| compound | space group | system | measured | functional | remark | result |
|---|---|---|---|---|---|---|
| TiVMoZn | P4mm | - | - | DFT-r2SCAN | - | d(log moment)/d(log volume) 5.88; K 152 GPa |
| Cu2UP2 | #164 | +1.5% biaxial strain parallel to (10-10) | - | DFT-HSE06 | - | computed E_gap 0.00 eV |
| Sn2S3Te | #12 | 2D sheet, 2-layer-thick film | - | rVV10 | - | valence band maximum below the vacuum level 5.99 eV |
| LiGe2N3 | Cmc21 | - | - | DFT-r2SCAN | - | ε∞ (r2SCAN) 4.81 |
| Cmcm TiSi2(010) on Pnma Cd2GeAs4(101), fit 3 | - | - | - | r²SCAN+rVV10 | - | minimum atom–atom distance between film and substrate 2.57 angstrom; interface dipole Δ -0.756 eV |
| Ga5NiZr | #123 | - | - | DFT-r2SCAN | - | Zr 4d orbital occupancy per atom 3.3; barycentre of the filled part of the Zr 4d band referenced to the Fermi energy -3.08 eV; Ni 3d orbital occupancy per atom 8.9; barycentre of the filled part of the Ni 3d band referenced to the Fermi energy -2.86 eV; Ga 4s orbital occupancy per atom 1.1; barycentre of the filled part of the Ga 4s band referenced to the Fermi energy -7.16 eV |
| RuCoLi4O6 | #5 | - | - | r²SCAN+U | - | V/N 8.5 Å3/atom |
| SrCa3Ni2 | C2/m | - | - | r²SCAN+rVV10 | metallic, and in good metals electrons carry most of the heat | bulk modulus divided by modulus of rigidity 1.58; longitudinal sound velocity 3.64 km/s; S-wave velocity VS 2.13 km/s; mean sound speed 2.37 km/s; ΘD 226 K; lower limit of lattice thermal conductivity 0.45 W/(m·K) |
| Ti3Te5(310) | #2 | terminated by Ti3Te5 over Ti3Te5 | - | r²SCAN+rVV10 | - | WF 4.90 eV |
| PdSr | #63 | - | - | DFT-PBEsol | - | shear elastic modulus 21 GPa; modulus of elasticity 54 GPa |
| Se | #9 | - | Se (trigonal, P3121): hole mass 1.4 m_e (density-of-states) | r²SCAN+rVV10 | - | conduction-band density-of-states effective mass 0.98 m_0; conduction-band effective DOS at 300 K 2.5e+19 cm⁻³; ΔE to next CB 0.48 eV; effective mass (holes) 0.91 m_0; hole DOS mass mdh 2.1 m_0; effective density of states for holes at T = 300 K 7.9e+19 cm⁻³ |
| BiSbTe3 | #10 | - | - | HSE06 + spin-orbit coupling | - | intrinsic S at 300 K 77 μV K⁻¹; intrinsic S at 600 K 39 μV K⁻¹ |
| C13H7Cl3O3 | #2 | - | - | r²SCAN+rVV10 | - | conduction-band density-of-states effective mass 6.9 m_0; conduction-band effective DOS at 300 K 4.5e+20 cm⁻³; ΔE to next CB 0.30 eV; effective mass (holes) 7.9 m_0; hole DOS mass mdh 6.2 m_0; effective density of states for holes at T = 300 K 3.9e+20 cm⁻³ |
| half-Heusler TiFeTe | - | for T = 600 K | - | DFT-r2SCAN | - | cubic-to-harmonic force ratio in percent at classical thermal displacements 18; percentage contribution of four-phonon processes to the scattering of heat-carrying phonons 6; percentage contribution of tunneling to thermal conductivity 1 |
| PaCo2K2O6 | #1 | - | - | r²SCAN+U | - | energy above hull (E_hull) 131 meV/atom; mass density 4.74 g cm⁻³; formation energy with SOC -2.199 eV per atom |
| SrCa2WN4 | Pbca | - | - | DFT-r2SCAN | - | effective mass of electrons 1.50 m_0 |